Within r2SCAN, Nb3Si2 [P4/mbm, No. 127] is found to have a volume of the unit cell of 158.5 Å³ and a number of atoms in the cell of 10. FrAsS2 [Cc] was studied in r2SCAN, where its cell volume V (16 atoms) equals 588.3 Å³ and its volume per atom equals 36.77 Å³. Within EAM (force field), W6Mo [C2/m, No. 12] is found to have a conventional cell volume of 222.1 Å³ and a number of atoms in the cell of 14. Ta2V2HfCr7Mo4 [I-42m, No. 121] was studied in SevenNet-l3i5 (machine-learned potential), where its cell volume (32 atoms) equals 463.1 Å³.